DFT results

Formula	Space group	Functional	Result
LiSbO3	R3c	r²SCAN+rVV10	conventional cell volume (hexagonal axes, Z = 6) 304.2 Å³; volume per atom 10.14 Å³
CoIr2	Immm	DFT (r2SCAN)	conventional cell volume 79.02 Å³; number of atoms in the cell 6
MgHg2Te3	Cc	r²SCANh	conventional cell volume (24 atoms) 830.6 Å³; volume per atom 34.61 Å³
C11H11BrO2S	Cc	r²SCAN+rVV10	conventional cell volume 1083 Å³; number of atoms in the cell 104; volume per atom 10.41 Å³
Ta2Ni3	P4/nmm	DFT (PBEsol)	conventional cell volume 132.9 Å³; number of atoms in the cell 10
chalcopyrite ZnSnAs2	-	MACE-MPA-0+D3(BJ) (machine-learned potential)	conventional cell volume 404.6 Å³; number of atoms in the cell 16
Ca6SeTe2S3	C2	r²SCAN+D3(BJ)-ATM	conventional cell volume 630.6 Å³; number of formula units Z 2; volume per atom 26.28 Å³
Pb2SnS2Te	C2	DFT (PBEsol)	conventional cell volume (12 atoms) 330.1 Å³; volume per atom 27.51 Å³